{"formula": "MgLa2SiO6", "sg": "I4/m", "case": "-1.2% biaxial strain in the (001) plane", "xc": "r2SCAN", "strain normal to the (001) plane [%]": 0.884}
{"formula": "SrCuSeF", "sg": "P4/nmm", "case": "-1.5% biaxial strain in the (001) plane", "xc": "r2SCAN", "strain normal to the (001) plane [%]": 1.750}